crystal & symmetry & method & magnetic moment [μB/formula unit] \\
\hline
Y3BN3F3 & P63/m & DFT (r2SCAN) & 0.00 \\
La$_9$MgIn$_2$ & P4/mmm, #123 & DFT (r2SCAN) & 0.69 \\
LiMnCO4 & Pnma & PBE+U & 0.00 \\
CeZrSb & I4/mmm, #139 & DFT (r2SCAN) & 0.00 \\